Calculated properties

Calculations on Al3PAs2 (P3m1) with SevenNet-l3i5 (machine-learned potential) yield a volume of the unit cell of 134.9 Å³ and a number of atoms in the cell of 6.
With GGA-PBEsol, we obtain for yttrium ruthenium germanide (YRu<sub>2</sub>Ge<sub>2</sub>) (I4/mmm, tetragonal) a unit cell volume of 173.2 Å³, a number of formula units Z of 2 and a volume per atom of 17.32 Å³.
Calculations on intermetallic Y<sub>4</sub>Pt<sub>5</sub>Cu (C2/m, monoclinic) with r²SCAN yield a volume of the conventional unit cell of 403.6 Å³, a number of atoms in the cell of 20 and a volume per atom of 20.18 Å³.
Calculations on yttrium bismuth sulfide (Y<sub>4</sub>BiS<sub>3</sub>) (I4/mmm, tetragonal) with LDA yield a cell volume V (Z = 2) of 356.5 Å³ and a volume per atom of 22.28 Å³.
With PET-OMat-S (machine-learned potential), we obtain for hafnium iron sulfide (HfFeS<sub>2</sub>) (P-31m, trigonal) (remark: not the ground state) a volume of the conventional unit cell of 195.2 Å³ and a number of formula units Z of 3.
With optB88-vdW, we obtain for gold bismuth hydride (AuBiH<sub>4</sub>) (Cmmm, orthorhombic) a cell volume of 159.7 Å³, a number of atoms in the cell of 12 and a volume per atom of 13.31 Å³.
Calculations on calcium rhodium sulfide (CaRh<sub>2</sub>S<sub>6</sub>) (P-31m, trigonal) with r²SCAN yield a unit-cell volume of 173.3 Å³, a number of atoms in the cell of 9 and a volume per atom of 19.26 Å³.
With PET-MAD-S 1.6 (machine-learned potential), we obtain for scandium niobium silicide (ScNbSi<sub>2</sub>) (Pmn2<sub>1</sub>, orthorhombic) a unit cell volume (8 atoms) of 131.0 Å³.